Calculated properties

hexagonal Pt2B (space group P6_3/mmc) / HSE06+D3 / unit cell volume 73.02 Å³ / number of formula units Z 2 / volume per atom 12.17 Å³
monoclinic Pd6CuIn2 (space group C2/m) / r2SCAN / unit cell volume (Z = 2) 282.2 Å³ / volume per atom 15.68 Å³
orthorhombic Mg3S2Se (space group Immm) / PBEsol / unit cell volume 219.6 Å³ / number of formula units Z 2
MgIn2Cl4 (space group I4/mmm) / r2SCAN+rVV10 / unit cell volume (Z = 2) 377.6 Å³ / volume per atom 26.97 Å³
monoclinic Sr2GaBiP (space group P2_1/m) / r2SCAN+rVV10 / unit cell volume (Z = 2) 309.2 Å³
triclinic SbSiTe4 (space group P-1) / r2SCAN+rVV10 / unit cell volume 2359 Å³ / number of atoms in the cell 72 / volume per atom 32.77 Å³
cubic OsRhAl2 (space group Fm-3m) / r2SCAN / unit cell volume (16 atoms) 213.0 Å³
KTl2InF4 (space group Pm) / PET-MAD-S 1.6 (machine-learned potential) / unit cell volume 167.0 Å³ / number of formula units Z 1
trigonal SrSi2 (space group P-3m1) / PBEsol / unit cell volume (Z = 1) 68.17 Å³
NbW (space group Amm2) / PBEsol / unit cell volume (Z = 6) 197.6 Å³
rhombohedral BaInI3 (space group R3c) / r2SCAN+rVV10 / unit cell volume (hexagonal axes, 30 atoms) 1482 Å³
orthorhombic Fe2Au5Si (space group Pbam) / PET-OMat-S (machine-learned potential) (remark: not the ground state) / unit cell volume (Z = 2) 259.9 Å³